First-principles data

crystal	symmetry	method	result
TaTlLi2S4	I-42m	r2SCAN	unit cell volume 382.7 Å³; number of atoms in the cell 16
NiAs-type NbS	-	LDA	unit cell volume 59.94 Å³; number of formula units Z 2
Cd4Se2STe	Pmm2	PET-OMAD-S (machine-learned potential)	conventional cell volume 228.8 Å³; number of atoms in the cell 8
CdF2	P42/mnm	HSE06	unit cell volume 93.06 Å³; number of formula units Z 2; volume per atom 15.51 Å³